DFT results

crystal  symmetry  method  remark  result  expt.
copper beryllium aluminum oxide (CuBeAlO₃)  P3m1, No. 156  DFT (r2SCAN)  -  density 4.63 g/cm³; energy above competing phases 6 meV/atom; cohesive energy 5.81 eV/atom  -
Mg₄SbBr₅  I4₁/amd, No. 141  r2SCAN+rVV10  -  density 3.89 g/cm³; energy above competing phases 98 meV/atom; cohesive energy 3.05 eV/atom  -
SrO  P6222  DFT (r2SCAN)  -  density 4.57 g/cm³; energy above competing phases 213 meV/atom; cohesive energy 5.08 eV/atom  SrO (Fm-3m): cohesive energy 240 kcal/mol; SrO (cubic, Fm-3m): density 5.1 g/cm³ (298 K)
strontium aluminate  P2₁, No. 4  DFT (r2SCAN)  -  density 3.56 g/cm³; energy above competing phases -7 meV/atom; cohesive energy 6.23 eV/atom  -
glassy In₀.₅₃Sn₀.₂₇Zn₀.₂O₁.₅₃  -  r2SCAN+rVV10  a learned potential made the glass  density 6.620 g/cm³; Young's modulus 112.641 GPa; mean coordination of the cations 5.436; mean bond length 2.106 Å; formation energy -1.744 eV/atom  -
Bi2CdSe4  R-3m  r2SCAN+D4  -  density 7.32 g/cm³; energy above competing phases 11 meV/atom  -
PtTiCu₂ intermetallic  Cmmm, No. 65  DFT (r2SCAN)  -  density 11.25 g/cm³; mean distance to the nearest neighbour 2.589 Å; lattice constant a 5.179 Å; lattice constant b 7.608 Å; lattice constant c 2.772 Å; mean distance from the Ti site to its 12 nearest neighbours 2.684 Å  -
calcium orthovanadate  C2/m, No. 12  r2SCAN+U  -  density 3.45 g/cm³; energy above competing phases 0 meV/atom  Ca3V2O8 (II, trigonal, R3c): density 3.172 g/cm³